Computed values

TaSbO5 (Cmcm, no. 63); PBE; conventional cell volume: 526.8 Å³; number of formula units Z: 4
KNaLi4Sb2 (R-3m, no. 166); r2SCAN+rVV10; conventional cell volume (hexagonal axes): 540.0 Å³; number of formula units Z: 3
Sc15In16VS48 (P1, no. 1); LDA; conventional cell volume: 1753 Å³; number of atoms in the cell: 80
Ag6CSe (P-6m2, no. 187); AM05; conventional cell volume: 136.7 Å³; number of formula units Z: 1